Task: estimate the r2SCAN+rVV10 result for tin(IV) sulfide (space group R-3m).
Answer: net magnetic moment 0.00 μB/formula unit

Task: estimate the r²SCAN result for V<sub>6</sub>MnSi (space group Pm-3).
Answer: net magnetic moment 0.11 μB/formula unit

Task: estimate the SCAN result for FeGa<sub>2</sub>Al<sub>6</sub> (space group P-62m) (remark: other calculations of this phase find no net moment).
Answer: net magnetic moment 0.56 μB/formula unit

Task: estimate the r2SCAN+U result for ScVO<sub>3</sub> (space group Pnma).
Answer: net magnetic moment 0.00 μB/formula unit

Q: What does r2SCAN+rVV10 give for Pb<sub>2</sub>HfO<sub>4</sub> (space group Aea2)?
A: The net magnetic moment is 0.00 μB/formula unit.

Q: What does r²SCAN give for hexagonal ScRuSi?
A: The net magnetic moment is 0.00 μB/formula unit.

Q: What does MS-PBEl give for LiNi<sub>5</sub> (space group P-62m) (remark: another spin order may be lower)?
A: The net magnetic moment is 3.15 μB/formula unit.

Q: What does r2SCAN+rVV10 give for CeNiC<sub>2</sub> (space group Amm2) (remark: in its own antiferromagnetic order)?
A: The net magnetic moment is 0.00 μB/formula unit.

Q: What does r2SCAN+U+rVV10 give for Co<sub>9</sub>ReO<sub>4</sub>(OH)<sub>17</sub> (space group P3m1) (remark: the magnetic order is undecided)?
A: The net magnetic moment is 9.00 μB/formula unit.

Q: What does PBEsol give for TiFe5Co3 (space group Imm2) (remark: doubtful; another spin order may be lower)?
A: The net magnetic moment is 15.88 μB/formula unit.

Task: estimate the PBEsol+SOC result for PdNi<sub>3</sub> (space group I4/mmm).
Answer: net magnetic moment 2.37 μB/formula unit

Q: What does r2SCAN+rVV10 give for Ti<sub>2</sub>AsTe<sub>2</sub> (space group R-3m)?
A: The net magnetic moment is 0.00 μB/formula unit.